crystal & space group & theory & electron-phonon resistivity at 300 K [μΩ cm] \\
\hline
Al2GaRu2 & I4mm & r2SCAN & 10.8 \\